Calculated properties

Calculations on tetragonal NbF4 [I4/mmm] with r²SCAN+rVV10 yield a density ρ of 4.29 g cm⁻³, an E_compound − E_competing phases of 21 meV/atom and a cohesive energy per atom of 5.31 eV/atom. Experiment gives it a density of 4.01 g/cm³ (tetragonal, 298 K).